When tetragonal AgCuZnGeTe4 in I-4, no. 82 is calculated with r2SCAN+rVV10, the cell volume (16 atoms) is 452.8 Å³.